Within HISS, V$_2$CrFe (space group Fm$\bar{3}$m) is found to have a lowest Γ-point phonon frequency excluding acoustic modes (imaginary reported as negative) of 290.2 cm-1.
V$_3$Au (space group Cmmm) was studied in DFT-r2SCAN, where its maximum local spin magnetic moment μ$_{spin}$ within a sphere equals 1.12 μ_B.
Negative charge carriers (e⁻) in PbSn$_3$Te$_4$ (space group Cmmm) was studied in r²SCAN + SOC (remark: The undoped crystal's own electrons and holes change the coefficient by 10 μV/K or more up to 10¹⁹ per cm³ at 300 K, up to 10¹⁹ at 600 K and up to 10²⁰ at 900 K, and the second set's often at heavier doping and lower temperature too. Those values, of which some even have their sign reversed, hang on the gap, and on giving electrons and holes the same relaxation time. r2SCAN usually makes a gap too narrow. HSE06 gives these bands a gap of 0.05 eV), where its thermopower at 600 K for a doping level of 1e+18 cm⁻³ equals 38 μV K⁻¹, its thermopower at 600 K for a doping level of 1e+19 cm⁻³ equals -64 μV K⁻¹, its thermopower at 600 K for a doping level of 1e+20 cm⁻³ equals -149 μV K⁻¹ and its thermopower at 600 K for a doping level of 1e+21 cm⁻³ equals -93 μV K⁻¹.
Within DFT-PBEsol, La$_2$Sc$_2$Si$_2$N (space group I4/mmm) is found to have a lowest Γ-point phonon frequency excluding acoustic modes (imaginary reported as negative) of 92.04 cm-1, a phonon-limited basal-plane resistivity at 300 K of 104.3 μΩ-cm, a phonon resistivity ρ$_{ph}$ parallel to c at T = 300 K of 97.93 μΩ-cm, an electron-phonon coupling parameter of 0.404 and a conduction-electron mean free path at 300 K of 2.272 nm.
LaMg4In15 (space group P4/mmm) was studied in DFT-r2SCAN, where its width of the hyperbolic region equals 0.00 eV and its mean interband ε″ (800–2500 nm) equals 92.
Within diffusion Monte Carlo on cohesion (with LDA's fixed nodes, against r²SCAN), ZnBeSe2 (space group I-42d) is found to have a ΔE$_{coh}$ (DMC − DFT) of -0.08 eV/atom.
ordered Mg$_{0.5}$Cd$_{0.5}$GeP$_{1.5}$As$_{0.5}$ (space group P1) was studied in DFT-r2SCAN, where its theoretical minimum direct energy gap equals 1.516 eV.
LaYO$_2$H$_2$ (space group P$\bar{4}$m2) (1/1 superlattice) was studied in DFT-PBEsol, where its average high-frequency dielectric constant equals 5.006, its zero-frequency electronic refractive index (directional average) equals 2.237 and its birefringence (n$_e$ − n$_o$) equals 0.000.